DFT results

## pentaniobium trisilicide (Nb5Si3) [I4/mcm]
PBE results
conventional cell volume: 519.4 Å³
number of atoms in the cell: 32